Calculated properties

Pnnm Pd2B(010) on Pnnm PtO2(110)
functional: r²SCAN+rVV10
remark: this method failed a lab check: work of separation
ideal work of separation: 2.62 J m-2

tetragonal Hf5Te4(110) on monoclinic Hf2Te(001)
functional: r²SCAN+rVV10
ideal work of separation: 1.58 J m-2
minimum atom–atom distance between film and substrate: 2.88 Å
contact potential difference Φ(film) − Φ(substrate): 0.0390 eV

rhombohedral InF3(10-11) on rhombohedral CaPdF6(10-11), fit 3
functional: r²SCAN+rVV10
ideal work of separation: 0.940 J m-2
minimum atom–atom distance between film and substrate: 2.14 Å
interface dipole barrier: 1.25 eV

orthorhombic Nb5B6(010) on bcc Nb(110)
functional: r²SCAN+rVV10
ideal work of separation: 4.35 J m-2
minimum atom–atom distance between film and substrate: 2.67 Å
contact potential difference Φ(film) − Φ(substrate): -0.55 eV

Fm-3m NbN(100) on I-42d CdGeAs2(101)
functional: r²SCAN+rVV10
remark: this method failed a lab check: work of separation
ideal work of separation: 0.785 J m-2

P42/mnm MgF2(100) on F-43m CdTe(100), fit 2
functional: r²SCAN+rVV10
ideal work of separation: 0.347 J m-2
minimum atom–atom distance between film and substrate: 2.50 Å
interface dipole barrier: 0.252 eV

rhombohedral Sr3P2O8(01-12) on orthorhombic BaSiN2(010)
functional: r²SCAN+rVV10
ideal work of separation: 0.79 J m-2
minimum atom–atom distance between film and substrate: 2.56 Å
interface dipole barrier: 0.68 eV

hexagonal La10Si8O3(10-10) on bcc K(110)
functional: r²SCAN+rVV10
ideal work of separation: 0.71 J m-2
minimum atom–atom distance between film and substrate: 3.41 Å
contact potential difference Φ(film) − Φ(substrate): 0.59 eV

trigonal La2O3(0001) on cubic ZnS(111)A
functional: r²SCAN+rVV10
ideal work of separation: 0.94 J m-2
minimum atom–atom distance between film and substrate: 1.99 Å
interface dipole barrier: -1.51 eV

Fm-3m YH2(111) on R-3c AlF3(0001)
functional: r²SCAN+rVV10
remark: this method failed a lab check: work of separation
ideal work of separation: 1.09 J m-2

AlB2-type YSi2(10-10) on tetragonal CdSnP2(100)
functional: r²SCAN+rVV10
remark: this method failed a lab check: work of separation
ideal work of separation: 1.41 J m-2